Q: What does PBEsol give for lanthanum cobalt antimonide (La3Co3Sb) [#176]?
A: The unit cell volume (14 atoms) is 321.8 Å³.

Q: What does r2SCAN+rVV10 give for platinum tin telluride (PtSnTe) [#14]?
A: The unit cell volume (Z = 4) is 287.8 Å³ and the volume per atom is 23.98 Å³.

Task: estimate the r2SCANh result for beta-LiGaO2.
Answer: unit cell volume 170.2 Å³, number of formula units Z 4 and volume per atom 10.64 Å³

Task: estimate the r2SCAN result for the Sr-Au-Al compound SrAuAl6 [#123].
Answer: unit cell volume 163.4 Å³, number of atoms in the cell 8 and volume per atom 20.42 Å³

Task: estimate the MACE-MPA-0 (machine-learned potential) result for strontium oxide (SrO2) [#141].
Answer: unit cell volume (12 atoms) 239.7 Å³

Task: estimate the r2SCAN result for Ag1 I3 O8 [#30].
Answer: unit cell volume (Z = 4) 785.3 Å³

Q: What does PET-MAD-S 1.6 (machine-learned potential) give for barium hafnium telluride (Ba4Hf3Te10) [#139]?
A: The unit cell volume is 1243 Å³ and the number of formula units Z is 2.

Q: What does PET-OMat-S (machine-learned potential) give for tantalum niobium tungsten carbide (Ta3NbW2C3) [#156]?
A: The unit cell volume is 121.9 Å³ and the number of formula units Z is 1.

Q: What does r2SCAN give for the Sm-Zn compound SmZn12 [#139]?
A: The unit cell volume is 396.5 Å³ and the number of atoms in the cell is 26.

Task: estimate the r2SCAN+rVV10 result for actinium antimonide (AcSb) [#225].
Answer: unit cell volume (Z = 4) 310.6 Å³

Q: What does LDA give for chromium cobalt arsenide (CrCoAs) [#129]?
A: The unit cell volume (6 atoms) is 72.10 Å³ and the volume per atom is 12.02 Å³.

Q: What does SevenNet-l3i5 (machine-learned potential) give for calcium copper phosphide (CaCuP) [#194]?
A: The unit cell volume is 111.5 Å³ and the number of formula units Z is 2.

Task: estimate the r2SCAN+D3(BJ) result for Ge7 Si1 [#38].
Answer: unit cell volume 355.8 Å³ and number of formula units Z 2

Q: What does RPBE give for the Gd-Al compound GdAl2 [#227]?
A: The unit cell volume (24 atoms) is 508.6 Å³.

Q: What does PBEsol give for chromium iron silicide (CrFeSi) [#216]?
A: The unit cell volume (Z = 4) is 148.4 Å³.

Q: What does r2SCAN give for cobalt gold phosphide (CoAuP) [#129]?
A: The unit cell volume is 83.80 Å³, the number of atoms in the cell is 6 and the volume per atom is 13.97 Å³.